Crystal & Space group & Method & Result \\
\hline
monoclinic InCsBr$_{3}$ & P2$_{1}$/c, No. 14 & HSE06+D3 & conventional cell volume (Z = 4) 729.8 Å³ \\
C14H12CdN6O6 & P21/c & r2SCAN+rVV10 & conventional cell volume (78 atoms) 728.5 Å³; volume per atom 9.340 Å³ \\
orthorhombic TiGeTe$_{4}$ & P2$_{1}$2$_{1}$2, No. 18 & MACE-MPA-0 (machine-learned potential) & conventional cell volume (Z = 2) 344.8 Å³ \\
tetragonal Ga$_{2}$Ir$_{4}$MgSc & P4/mmm, No. 123 & DFT (r2SCAN) & conventional cell volume (8 atoms) 116.2 Å³ \\
monoclinic GaPdCa & P2$_{1}$/c, No. 14 & HISS & conventional cell volume (12 atoms) 252.8 Å³ \\
cubic Fe$_{4}$ReTi$_{3}$ & Im$\bar{3}$m, No. 229 & DFT-LDA & conventional cell volume (16 atoms) 193.8 Å³; volume per atom 12.11 Å³ \\
monoclinic Be$_{4}$Ba$_{3}$Si$_{4}$B$_{4}$O$_{21}$ & P2$_{1}$, No. 4 & DFT (r2SCAN) & conventional cell volume 743.8 Å³; number of atoms in the cell 72 \\
orthorhombic TiAlScBeO$_{6}$ & P2$_{1}$2$_{1}$2$_{1}$, No. 19 & DFT (r2SCAN) & conventional cell volume (Z = 4) 386.8 Å³ \\
monoclinic GeSi$_{2}$P$_{4}$ & C2, No. 5 & r2SCAN+rVV10 & conventional cell volume (Z = 4) 541.8 Å³ \\
trigonal Al$_{2}$Ti$_{4}$CO & P$\bar{3}$m1, No. 164 & DFT (PBEsol) & conventional cell volume 105.4 Å³; number of atoms in the cell 8; volume per atom 13.18 Å³ \\
monoclinic Ag$_{2}$CaBaAsP & C2/m, No. 12 & DFT (r2SCAN) & conventional cell volume 578.3 Å³; number of atoms in the cell 24 \\
Tl2PuSe3 & C2/m & r2SCAN+rVV10 & conventional cell volume (Z = 4) 715.2 Å³; volume per atom 29.80 Å³ \\
trigonal V$_{2}$N$_{3}$ & P$\bar{3}$m1, No. 164 & DFT (r2SCAN) & conventional cell volume 53.75 Å³; number of atoms in the cell 5; volume per atom 10.75 Å³ \\
orthorhombic AlGa$_{2}$Ni$_{3}$ & Cmmm, No. 65 & DFT (PBEsol) & conventional cell volume (12 atoms) 141.7 Å³ \\
tetragonal Ti$_{2}$PbBaO$_{6}$ & P4mm, No. 99 & hybrid DFT (HSE06) & conventional cell volume (Z = 1) 129.0 Å³ \\
tetragonal Pd$_{4}$S & P$\bar{4}$2$_{1}$c, No. 114 & PET-MAD-S 1.6 (machine-learned potential) & conventional cell volume 150.0 Å³; number of formula units Z 2 \\